Calculated properties

We ran r2SCAN+rVV10 on RbTl2AsBr6 (R-3) and found that its magnitude of C_Q(Br) is 204 MHz and its highest Br NQR frequency is 103 MHz.
We ran r2SCAN meta-GGA on TiN (P6₃/mmc, no. 194) and found that its magnitude of C_Q(N) is 0.303 MHz and its highest N NQR frequency is 0.227 MHz.
We ran r2SCAN meta-GGA on Sc₄CuZn (P4/mmm, no. 123) and found that its magnitude of C_Q(Zn) is 4.13 MHz and its highest Zn NQR frequency is 1.24 MHz.
We ran r2SCAN meta-GGA on LaPt₂GaSi (P4/nmm, no. 129) and found that its magnitude of C_Q(Ga) is 11.2 MHz, its highest Ga NQR frequency is 5.60 MHz, its EFG tensor eigenvalue V_zz for Si is -1.03 ×10²¹ V/m² and its electric field gradient asymmetry η at the silicon nucleus is 0.00.